Simulation summary

We ran r2SCAN on Cu2Au3 in I4/mmm and found that its calculated band-gap energy is 0.00 eV.
When La6In2N in Fm-3m is calculated with HSE06, the calculated band-gap energy is 0.00 eV.
When Tm2S3 in Ia-3 is calculated with HSEsol (remark: 4f levels left out), the calculated band-gap energy is 3.03 eV. Experiment gives Tm2S3 (cubic) a band gap of 2.43 eV.
We ran HSE06 on C8H16Ag2N8Pt in P-1 and found that its calculated band-gap energy is 3.50 eV.
We ran B3PW91 on In3AlAs2Sb2 in P-4m2 and found that its calculated band-gap energy is 0.78 eV.
When In3Ga3N4As2 in P3m1 is calculated with HSE06, the calculated band-gap energy is 0.00 eV.
When ZrPtAgIn in F-43m is calculated with r2SCAN, the calculated band-gap energy is 0.00 eV.
We ran BLYP on AsI3 in R-3 (remark: it relaxed far from the starting structure) and found that its calculated band-gap energy is 2.39 eV. Experiment gives AsI3 (R-3) a band gap of 2.31 eV (90 K, indirect, optical absorption).
We ran AM05 on RbGaSbH in P3m1 and found that its calculated band-gap energy is 0.67 eV.
We ran HSE06 on LaThN2I in P2_1/m and found that its calculated band-gap energy is 2.89 eV.